First-principles data

crystal & symmetry & system & theory & mean width of the phonons, as a share of their frequency, in r2SCAN at 300 K [%] & share of the lattice thermal conductivity that is tunnelling between modes at 300 K by the Boltzmann equation in r2SCAN [%] \\
\hline
distrontium silicate (Sr$_2$SiO$_4$) & Pna2$_1$, orthorhombic & temperature: 300 & Boltzmann equation in r²SCAN & 5.2 & 54.00 \\